First-principles data

Sr2Sn [Pnma] | r2SCAN with spin–orbit coupling (remark: The undoped crystal's own electrons and holes change the coefficient by 10 μV/K or more up to 10¹⁸ per cm³ at 600 K and up to 10¹⁹ at 900 K, and the second set's often at heavier doping and lower temperature too. Those values, of which some even have their sign reversed, hang on the gap, and on giving electrons and holes the same relaxation time. r2SCAN usually makes a gap too narrow. HSE06 gives these bands a gap of 0.57 eV) | undoped Seebeck coefficient at 300 K in the density-of-states scattering model -696 uV/K | undoped Seebeck coefficient at 600 K in the density-of-states scattering model -390 uV/K | undoped Seebeck coefficient at 900 K in the density-of-states scattering model -270 uV/K